Li3Sc(BO3)2 in P21/c | r²SCAN | volume of the conventional unit cell: 229.9 Å³ | number of atoms in the cell: 24 | volume per atom: 9.580 Å³
Tl2SnPbS3 in Cm | LDA | unit cell volume (Z = 2): 357.5 Å³ | volume per atom: 25.53 Å³
Sn2Te3 in R-3m | r2SCAN+rVV10 | cell volume (hexagonal axes): 475.2 Å³ | number of atoms in the cell: 15 | volume per atom: 31.68 Å³
bismuth antimonide in C2/m | r2SCAN+D4 | unit-cell volume: 272.1 Å³ | number of formula units Z: 4 | volume per atom: 34.01 Å³